Crystal, Symmetry, Theory, Result
Y6Ag2Ge, No. 189, r²SCAN, volume of the conventional unit cell (9 atoms) 243.5 Å³
costibite (CoSbS), -, r2SCAN+rVV10, volume of the conventional unit cell (6 atoms) 101.0 Å³